Ta5N6 in P63/mcm
functional: GGA-PBEsol
formation energy: -1.31 eV per atom

MgZnMnF6 in P-31c
functional: r2SCAN + SOC
magnetic anisotropy constant: -0.14 MJ/m³
magnetic anisotropy energy: -0.093 meV per magnetic atom

C<sub>11</sub>H<sub>10</sub>O<sub>5</sub> in P2<sub>1</sub>
functional: HSE
calculated band gap: 4.24 eV

ordered Ba<sub>0.5</sub>Sr<sub>0.5</sub>S in R-3m, hole transport
functional: HSE06 + SOC
highest power factor over relaxation time (300 K): 14 ×10¹⁰ W/(m K² s)
highest power factor over relaxation time (600 K): 50 ×10¹⁰ W/(m K² s)
highest power factor over relaxation time (900 K): 82 ×10¹⁰ W/(m K² s)